| formula | symmetry | case | functional | result |
|---|---|---|---|---|
| BaMg2AgAu | I4mm | - | HSE | average DOS within approximately ±0.2 eV of the Fermi level 0.443 states/eV per atom |
| TiMnPd6 | P4/mmm | at 10 gigapascals | AM05 | average DOS within approximately ±0.2 eV of the Fermi level 0.694 states/eV per atom; degree of spin polarisation around EF 24.76 %; largest atomic spin magnetic moment 3.748 μB |
| Ti5Ta | P-62m | -2.4% uniaxial strain along [0001] | GGA-PBEsol | average DOS within approximately ±0.2 eV of the Fermi level 1.502 states/eV per atom; energy relative to the unstrained structure 5.305 meV per atom; uniaxial tensile stress (negative in compression) -3.810 GPa |
| V5Ru2Fe | I4/mmm | -1% axial strain in the [001] direction | DFT-LDA | average DOS within approximately ±0.2 eV of the Fermi level 0.901 states/eV per atom |